We ran r²SCAN+rVV10 on monoclinic P₂Te₄O₁₃ in P2₁/c and found that its second-order elastic constant C44 is 46.6 GPa, its second-order elastic constant C55 is 17.5 GPa, its second-order elastic constant C66 is 30.5 GPa, its second-order elastic constant C15 is -1.4 GPa, its second-order elastic constant C25 is -4.1 GPa and its second-order elastic constant C35 is -2.0 GPa.
When monoclinic RbPb₂PuBr₈ in P2/m is calculated with HSE06, the theoretical minimum direct band gap is 3.38 eV.
When monoclinic C₁₄H₁₀ClN₃Pt in C2/c is calculated with r²SCAN+rVV10, the electron band mass is 4.70 m_0.
We ran r²SCAN+rVV10 on Rb2Tl2PbCl6 in C2/m and found that its E_f is -1.63 eV/atom.
We ran r²SCAN with HSE06 band edges on v_O in trigonal LiNbO₃ (remark: further charges may be stable) and found that its zero-phonon line for hole capture in charge state +1 is 4.04 eV, its Franck–Condon shift for hole capture at charge +1 is 0.80 eV, its average vibrational quantum for hole capture by a center of charge +1 is 68 meV, its lower bound to the Huang-Rhys S factor for hole capture at a centre in charge state +1 is 11.8, its classical hole capture barrier from the configuration coordinate diagram (initial charge +1) is 3.26 eV and its peak photon energy emitted if hole capture by the +1 charge state is radiative is 3.24 eV.
Experimentally, Mg0.7Zn0.3 (amorphous) has a Young's modulus of 35 GPa (metallic glass) and a density of 2.92 g/cm³. We ran r²SCAN on monoclinic ordered Mg₀.₇Zn₀.₃ in C2/m and found that its shear modulus is 16.7 GPa, its E-modulus is 44.7 GPa, its Poisson's ratio ν is 0.34, its calculated density is 3.12 g/cm3, its bulk modulus B is 46.3 GPa and its universal anisotropy is 2.8.
When AgBi2O4 in P4/ncc is calculated with r²SCAN, the net spin moment is 0.00 μ_B/atom.
We ran HSE06 on CaAuF4 in I4/mcm and found that its maximum absolute site-projected moment within Au spheres is 0.62 μ_B.
When Cs2LiLa(BO3)2 in Pbcm is calculated with r²SCAN, the energy above hull (E_hull) is 0.0 meV per atom, the atomisation energy per atom is 5.74 eV/atom and the calculated density is 4.59 g/cm3.
When tetragonal Mn₂ZnGe in P4/mmm is calculated with r²SCAN, the V/N is 14.1 Å^3/atom.
We ran r²SCAN on HfZr2Au in P4/mmm and found that its asymmetry parameter of the electric field gradient at Hf is 0.00, its V_zz(Zr) is 0.27 ×10²¹ V/m² and its asymmetry parameter of the electric field gradient at Zr is 0.00.
We ran HSE06+SOC on holes in Sr5P4 in Cmce and found that its maximum power factor divided by relaxation time at 300 K is 7.2 ×10¹⁰ W/(m K² s), its maximum power factor divided by relaxation time at 600 K is 13 ×10¹⁰ W/(m K² s) and its maximum power factor divided by relaxation time at 900 K is 17 ×10¹⁰ W/(m K² s).
We ran r²SCAN on a configurationally random alloy of ScₓZr₁₋ₓNi₂Sn (x = 0.75) in Fm-3m and found that its ΔE_mix is 1.3 meV per atom, its interaction parameter of mixing Ω_mix is 0.028 eV per shared site, its calculated density is 8.05 g/cm3 and its volume in excess of the Vegard's law prediction is 0.2 %.
We ran SG4 on neutral Zn_La (17-fold site) in triclinic La₃Au₃Zn₈ in P-1 (supercell size: 28 atoms) and found that its electronic density of states near the Fermi level (within about 0.4 eV) is 0.492 states/eV per atom.
We ran r²SCAN on tetragonal Y₂Rh₄GaSi₃ in P-4m2 and found that its 4d-projected local density of states at the Fermi level per eV per yttrium atom is 0.81, its 4d-projected local density of states at the Fermi level per eV per rhodium atom is 0.44, its 4s-projected local density of states at the Fermi level per eV per gallium atom is 0.039, its 4p-projected local density of states at the Fermi level per eV per gallium atom is 0.46 and its 3p-projected local density of states at the Fermi level per eV per silicon atom is 0.40.
We ran r²SCAN+rVV10 on tetragonal RbLiU₂Se₅ in I4/mcm and found that its energy above hull (E_hull) is 1 meV per atom, its atomisation energy per atom is 4.66 eV/atom and its calculated density is 6.89 g/cm3.
When orthorhombic LiCoN in Pnma is calculated with r²SCAN shifted to the HSE06 gap, the refractive index n (λ → ∞) is 4.42, the electronic contribution to the dielectric constant is 19.5, the refractive index n (λ = 589 nm) is 3.60, the Δn (long-wavelength limit) is 2.381, the birefringence value (Δn) at λ = 589 nm is 1.494 and the photon energy at which the direct absorption coefficient reaches 1 μm⁻¹ is 1.23 eV.
We ran r²SCAN-L on a (11-20) slab of hexagonal BaGeAs in P-6m2 (18.3 Å slab) (remark: doubtful: it includes the strain energy of another functional's geometry) and found that its surface energy per unit area is 0.09 J/m^2.
When SrGe2As2 in R-3m is calculated with r²SCAN+rVV10, the V/N is 23.7 Å^3/atom.
When tetragonal CaAu₆Ga in P4/mmm is calculated with r²SCAN, the 400–700 nm absorption cross section per volume of a sphere in water in the small-particle limit is 25 μm²/μm³ and the 700–1350 nm absorption cross section per volume of a sphere in water in the small-particle limit is 3.9 μm²/μm³.
We ran r²SCAN on tetragonal Hf₄CuIn in P4/mmm and found that its electron occupation of the 5d subshell per hafnium atom is 3.1, its occupied Hf 5d band center relative to the Fermi level is -1.88 eV, its electron occupation of the 3d subshell per copper atom is 9.6, its occupied Cu 3d band center relative to the Fermi level is -3.57 eV, its electron occupation of the 5s subshell per indium atom is 1.1 and its occupied In 5s band center relative to the Fermi level is -6.14 eV.
When Be on Ga's site next to a vacancy of As in zinc-blende GaAs in F-43m is calculated with r²SCAN (remark: v_As can rearrange into a lower defect), the E_b for (Be_Ga-v_As)•• formed from Be_Ga′ + v_As••• (> 0 is attractive) is 1.06 eV and the E_b for (Be_Ga-v_As)× formed from Be_Ga′ + v_As• (> 0 is attractive) is 0.58 eV.
When NiAs-type IrSn in P6₃/mmc (at 3 gigapascals) is calculated with optB86b-vdW, the softest optical mode frequency at q = 0 (negative if unstable) is 105.8 cm⁻¹.
When orthorhombic Sr₂Cu₅Zn₄ in Fmmm is calculated with r²SCAN, the electronic density of states at the Fermi level N(E_F) is 0.38 per eV per atom.
We ran r²SCAN on tetragonal V₅Ru₂Fe in I4/mmm (-1% [001] uniaxial strain) and found that its a-axis lattice constant is 4.168 Å, its unit cell dimension c is 11.71 Å, its calculated density is 8.373 g/cm3, its avg. NN distance r_NN is 2.525 Å, its minimum distance from V to its nearest neighbors is 2.512 Å and its longest V bond length in the first coordination shell is 3.049 Å.
When Ag2MgGeTe4 in I-42m is calculated with HSE06+SOC, the undoped electrical conductivity over relaxation time along the a axis at 300 K is 5.9e-06 ×10¹⁸ per Ω m s, the undoped electrical conductivity over relaxation time along the a axis at 600 K is 0.0069 ×10¹⁸ per Ω m s, the undoped electrical conductivity over relaxation time along the a axis at 900 K is 0.11 ×10¹⁸ per Ω m s, the undoped electrical conductivity over relaxation time along the c axis at 300 K is 5.1e-06 ×10¹⁸ per Ω m s, the undoped electrical conductivity over relaxation time along the c axis at 600 K is 0.0057 ×10¹⁸ per Ω m s and the undoped electrical conductivity over relaxation time along the c axis at 900 K is 0.080 ×10¹⁸ per Ω m s.
When tetragonal HfPd₁₄Al in P4/mmm is calculated with r²SCAN, the 5d-projected local density of states at the Fermi level per eV per hafnium atom is 0.28, the 4d-projected local density of states at the Fermi level per eV per palladium atom is 0.81 and the 3p-projected local density of states at the Fermi level per eV per aluminum atom is 0.28.
We ran r²SCAN on tetragonal Mg₁₄MnVO₁₆ in P4/mmm and found that its mean atomic spin moment of manganese including its induced spin density is 4.95 μ_B and its mean atomic spin moment of vanadium including its induced spin density is 2.96 μ_B.
When n-type conduction in triclinic ZnIn₂SeS₃ in P1 is calculated with HSE06+SOC, the maximum power factor divided by relaxation time at 300 K is 1.8 ×10¹⁰ W/(m K² s), the maximum power factor divided by relaxation time at 600 K is 4.9 ×10¹⁰ W/(m K² s) and the maximum power factor divided by relaxation time at 900 K is 8.8 ×10¹⁰ W/(m K² s).
When orthorhombic Cu₃NiPd₂O₆ in Pmna (temperature: 300) is calculated with r²SCAN (remark: without scattering by spins), the maximum directional lattice thermal conductivity at 300 K from the Boltzmann transport equation with r2SCAN is 49.81 W/m-K, the directionally averaged lattice thermal conductivity κ_l at 300 K for a monoisotopic composition (Peierls–Boltzmann equation, r2SCAN) is 47.73 W/m-K, the r2SCAN-BTE κ_l ∥ a at 300 K is 49.65 W/m-K, the lattice contribution to the thermal conductivity along b at 300 K (Boltzmann transport, r2SCAN meta-GGA) is 36.37 W/m-K and the phonon thermal conductivity along the c axis at 300 K from r2SCAN Boltzmann transport calculations is 49.81 W/m-K.
When tetragonal YSc₂AgO in P4/mmm is calculated with r²SCAN, the Drude plasma energy ħΩ_p is 2.47 eV, the rms electron group velocity at E_F is 2.19 ×10⁵ m/s, the ρλ is 19.7 ×10⁻¹⁶ Ω m², the min. plasma freq. is 2.20 eV, the maximum plasma frequency is 2.94 eV and the ρλ product along the best axis is 14.9 ×10⁻¹⁶ Ω m².
When Y2B3C2 in Cmmm is calculated with r²SCAN, the per-axis rms displacement of Y atoms from equilibrium at 298 K is 0.064 Å, the per-axis rms displacement of B atoms from equilibrium at 298 K is 0.076 Å and the per-axis rms displacement of C atoms from equilibrium at 298 K is 0.071 Å.